Computed values

rhombohedral BaSnF6(11-20) covered by tetragonal PdHg(110) was studied in r2SCAN+rVV10, where its minimum interfacial distance equals 2.66 angstrom and its interface dipole Δ equals 0.214 eV.

The 193Ir Mössbauer resonance in orthorhombic HfZr2IrAg2Al3 (Amm2, no. 38) was studied in DFT (r2SCAN), where its Ir Mössbauer isomer shift with respect to iridium metal equals 1.40 mm/s.